According to r²SCAN, ZnNi$_5$Fe$_4$ (C2/m) has a unit cell volume of 226.0 Å³ and a number of atoms in the cell of 20.
According to PBE, Al$_2$AsP (P$\bar{4}$m2) has a unit cell volume of 88.60 Å³ and a number of atoms in the cell of 4.
At the r²SCAN+D3(BJ) level, BiSb3S8 (Cm) shows a cell volume (24 atoms) of 571.6 Å³ and a volume per atom of 23.82 Å³.
At the PET-OMat-S (machine-learned potential) level, MnSnS2 (C2/m) shows a unit cell volume of 167.3 Å³ and a number of formula units Z of 2.